Computed values

At the r²SCAN+rVV10 level, Na2GaAlSe4 (I-4) shows an enthalpy of formation of -1.10 eV atom⁻¹. At the r2SCAN level, Zn2GeSiN4 (I-4) shows an enthalpy of formation of -0.64 eV atom⁻¹. According to r2SCAN, ordered MgIn4.5Ga0.5 (P4/mmm) has a bulk modulus of 45 GPa. According to HSE06, Cd2PtBr8 (C2/m) has a theoretical band gap Eg of 2.39 eV. At the HSE06 level, the (111) surface of La2MgO4 (Cmce) (ending in O over La, La, O and O, from the bulk band edges) shows a surface electron affinity (EA) of 0.30 eV. According to r2SCAN, Sc6As3Se2S (C2/m) has a density of states at the Fermi energy of 0.40 per eV per atom. According to r2SCAN, V6IrAs (Pm-3) has an average QTAIM atomic volume of V of 10.9 Å³, an average QTAIM atomic volume of Ir of 22.5 Å³ and an average QTAIM atomic volume of As of 19.0 Å³. At the r2SCAN level, PtCoNi4 (Pmmm) (in the MnCoNi4 lattice) shows a net magnetic moment μ of 0.86 Bohr magnetons per atom. According to PBEsol, Pb incorporated on the In sublattice in Ba2InReO6 (Fm-3m) (1/4 substitution) has a cell parameter a of 8.296 angstrom, a mean dopant-site bond length (CN = 6) of 2.360 angstrom and a volumetric strain based on volume per atom of 3.391 %. According to r²SCAN+rVV10, the (101) surface of CuIn3As2Se2 (P-4m2) (ending in As over In and As and, on the other side, ending in Cu over Se) has an avg. surface energy γs of 0.81 J/m2 and an average isotropic surface stress (positive = tensile) of 0.5 N/m. According to r2SCAN, Ba9In4 (I4/m) has a density of 4.71 g/cc, an E_compound − E_competing phases of 14 meV atom⁻¹, an atomization energy per atom of 2.55 eV atom⁻¹ and a DOS at the Fermi level of 1.28 per eV per atom. According to r²SCAN+rVV10, Pt incorporated on the Co sublattice (site 2 of 2) in Ru3Co2NiCu2 (C222) (1/8 substitution) has a DOS within ~0.4 eV of EF of 1.004 states/eV per atom, a spin polarization ratio near the Fermi energy of -17.36 %, a M_tot per cell of 22.95 μ_B and a maximum site-projected spin moment of 1.961 μ_B. According to r²SCAN+U, CoRuO4 (Pnc2) has a largest sphere-integrated spin magnetisation of 2.39 μ_B, a mean spin splitting ⟨ΔEs⟩ of the filled bands (topmost 1 eV) of 0.070 eV, an average spin splitting in the lowest 1 eV of unoccupied states of 0.047 eV, a largest transport spin polarization of 18 % and a stabilization energy of the best altermagnetic state over the best competing magnetic state of 11 meV per magnetic atom. At the r2SCAN level, MnPt6Zn (P4/mmm) shows a shear modulus of 84.1 GPa, a tensile modulus of 225 GPa, a transverse contraction ratio of 0.34, a density of 18.1 g/cc, a bulk modulus of 231 GPa and a Ranganathan–Ostoja-Starzewski anisotropy index of 0.37. At the HSE06+SOC level, n-type conduction in SrYCuTe2Se (Cmcm) shows a thermopower at 900 K for a doping level of 1e+18 cm⁻³ of -545 μV/K, a thermopower at 900 K for a doping level of 1e+19 cm⁻³ of -351 μV/K and a thermopower at 900 K for a doping level of 1e+20 cm⁻³ of -168 μV/K. According to r²SCAN+rVV10 with HSE06 band edges, the monoclinic CuAl (11-2)/chalcopyrite CuInTe2 (110) contact (remark: this method failed a lab check: a barrier's change between two metals on one substrate) has an n-SBH of 0.30 eV and a p-SBH of 0.53 eV. According to r2SCAN, Ca3Pd4In4 (Immm) has a Ca-3d N(EF) per eV per Ca atom of 0.28, a Pd-4d N(EF) per eV per Pd atom of 0.19, an In-5s N(EF) per eV per In atom of 0.076 and an In-5p N(EF) per eV per In atom of 0.58. At the r2SCAN level, Hf3NiAu2Zn3 (P-62m) shows a resistivity × MFP, worst axis of 56.2 ×10⁻¹⁶ Ω m². At the r²SCAN shifted to the HSE06 gap level, ZnPdF6 (R-3) shows a photon energy hν at the 1 per micron onset of direct absorption of 4.09 eV, a theoretical blueshift of the absorption onset from the bandgap of 0.22 eV, a photon energy hν at the 10 per micron onset of direct absorption of 4.27 eV, a direct optical absorption coefficient α at λ = 589 nm of 0.00 per μm and an ideal solar cell efficiency η (thickness L = 0.5 μm, direct absorption) of 0.0 %. According to HSE12s, Ga2AlBP4 (R3m) (-1.5% (11-20) biaxial strain) has a theoretical band gap Eg of 1.55 eV. At the PET-OMAD-S (machine-learned potential) level, LiTiRhGe (F-43m) shows a lowest zone-center optical phonon frequency (negative if imaginary) of 193.2 cm-1, a Tr(κL)/3 at 300 K of 13.67 W/m·K and an average κL at 300 K (isotopically pure) of 14.17 W/m·K. According to PBEsol, a slab cut parallel to the (11-20) plane of Fe3CoNi (thickness t ≈ 7 Å) (remark: not the ground state) has a DOS within ~0.2 eV of EF of 1.055 states/eV per atom, a spin polarization ratio near the Fermi energy of -60.92 % and a maximum site-projected spin moment of 2.933 μ_B. At the r2SCAN level, WMn2AlB4 (Pmmm) shows a DOS within ~0.2 eV of EF of 0.334 states/eV per atom, a spin polarization ratio near the Fermi energy of -37.73 %, a G_Hill of 159.2 GPa, a Hill Young's modulus EH of 388.8 GPa, a maximum site-projected spin moment of 2.002 μ_B and a νH of 0.221. At the r²SCAN+rVV10 level, 2H-TaS2 (P63/mmc) (remark: the magnetic order is undecided) shows a maximum local magnetic moment of 0.30 μ_B and an abs(P(EF)) of 52 %. When CaMg(CO3)2 (R-3) is measured, the C33 is 113 GPa (dolomite, 298 K) and the C44 is 39.8 GPa (dolomite, 298 K). At the PBE+D3 level, dolomite CaMg(CO3)2 (R-3) shows a c33 of 110 GPa, a c44 of 40.2 GPa and a c66 of 66.1 GPa. At the r2SCAN level, LiSi2N3 (Cmc21) shows a net magnetic moment μ of 0.00 Bohr magnetons per atom. At the r²SCAN shifted to the HSE06 gap level, Ra2HgF6 (Immm) shows a photon energy hν at the 1 per micron onset of direct absorption of 5.40 eV, a theoretical blueshift of the absorption onset from the bandgap of 0.52 eV, a photon energy hν at the 10 per micron onset of direct absorption of 5.80 eV, a direct optical absorption coefficient α at λ = 589 nm of 0.00 per μm and an ideal solar cell efficiency η (thickness L = 0.5 μm, direct absorption) of 0.0 %. At the r2SCAN level, BaNd2MnS5 (I4/mcm) (300 K) shows a size of cubic forces relative to harmonic forces in per cent for classical thermal motion of 18, a percentage contribution of four-phonon processes to the scattering of heat-carrying phonons of 10 and a 100 × κC/(κP + κC) of 20. According to HSE06, RaSn3O4 (P-62c) has a net magnetic moment μ of 0.00 Bohr magnetons per atom. At the r²SCAN+rVV10 level, amorphous Si0.54Al0.46O0.87N0.6 (remark: a learned potential made the glass; this method failed its lab check; its conductivities tend to be low) shows a κ at 300 K in the Allen-Feldman model of 1.26 W/m·K and a heat diffusivity at 300 K of 0.584 mm²/s. At the r²SCAN+rVV10 level, the BiSbSe3 (0 0 1) surface (Pnma) (Se-terminated, with Sb beneath) shows a theoretical surface band gap of 1.13 eV. At the r2SCAN level, Cu2Ag8In (C2/m) shows a Drude plasma frequency of 7.52 eV, an rms Fermi velocity ⟨v_F²⟩^(1/2) of 11.5 ×10⁵ m/s, a λ × ρ0 of 10.4 ×10⁻¹⁶ Ω m², a minimum unscreened plasma frequency of 7.21 eV, a plasma frequency along the direction where it is highest of 7.70 eV and a product of bulk resistivity and mean free path (ρ0λ) along the optimal axis of 10.0 ×10⁻¹⁶ Ω m².